Calculated properties

According to DFT (r2SCAN), the (001) surface of Ca2PdPtSn4 (Amm2) (ending in Ca over 2 Sn and Pt) has an electron work function of 3.0 eV.